First-principles data

Formula, Symmetry, Theory, Cell volume V [Å³], Number of atoms in the cell, Volume per atom [Å³]
CdSc2Se4, Fd-3m, r2SCAN+rVV10, 1416, 56, 25.28